Computed values

With PBE, we obtain for MnSi2Tb [Cmcm, no. 63] a cell volume (16 atoms) of 270.6 Å³. Calculations on TaNbCr2Co2 [Imm2] with PET-OMat-S (machine-learned potential) yield a cell volume of 159.1 Å³ and a number of atoms in the cell of 12. Calculations on NaTl (sodium thallide) [Cmcm, no. 63] with r2SCAN yield a cell volume of 470.9 Å³ and a number of formula units Z of 8. Calculations on CdNa2S4Sn [C2, no. 5] with B3LYP yield a cell volume (16 atoms) of 449.1 Å³. Calculations on CdHgSSe [P3m1] with RPBE+U yield a cell volume of 118.8 Å³, a number of formula units Z of 1 and a volume per atom of 29.71 Å³. With HSE06, we obtain for Eu4Sb2O [I4/mmm] a cell volume (Z = 2) of 415.6 Å³. Calculations on Cr2CuS4Sc [P4/mmm, no. 123] with PET-OMat-S (machine-learned potential) yield a cell volume (Z = 1) of 131.5 Å³. Calculations on Au2Sb [P63/mmc, no. 194] with LDA yield a cell volume (Z = 2) of 124.9 Å³. With r²SCAN+rVV10, we obtain for C8H18N10S2 [P-1] a cell volume of 341.2 Å³, a number of formula units Z of 1 and a volume per atom of 8.980 Å³. With PET-OMAD-S (machine-learned potential), we obtain for Al2PAs [Pmc21] a cell volume of 173.0 Å³ and a number of formula units Z of 2. Calculations on YOBr [R-3m] with PBEsol+D3(BJ) yield a cell volume (hexagonal axes, Z = 6) of 353.8 Å³. Calculations on Li2PtSn [F-43m, no. 216] with PET-MAD-S 1.6 (machine-learned potential) yield a cell volume of 250.4 Å³, a number of atoms in the cell of 16 and a volume per atom of 15.65 Å³. With r2SCAN, we obtain for BaFeCoP2 [I-4m2] a cell volume of 183.5 Å³ and a number of formula units Z of 2. With SevenNet-l3i5 (machine-learned potential), we obtain for Ag12In3Ni [P4/mmm, no. 123] a cell volume of 294.2 Å³ and a number of formula units Z of 1. With LAK, we obtain for AgOSY [I-4m2, no. 119] a cell volume of 303.7 Å³, a number of formula units Z of 4 and a volume per atom of 18.98 Å³. Calculations on O5Sr2Ti2 [Pmmm, no. 47] with PBEsol yield a cell volume (9 atoms) of 117.6 Å³.